crystal  space group  system  method  four-phonon contribution to the total scattering rate of heat-carrying phonons at 300 K (BTE, r2SCAN) [%]  cutoff MFP giving half of the total lattice thermal conductivity at 300 K by the BTE with the r2SCAN meta-GGA [nm]
TaNbSiTe$_{4}$  P2$_{1}$/c, #14  temperature: 300  r²SCAN+rVV10  2.0  85.8
ZnMnCr4S8  F-43m  temperature: 300  r2SCAN  4.3  185.3
NaLa2Ga3GeAs4O2  P3m1  temperature: 300  r2SCAN  8.2  28.3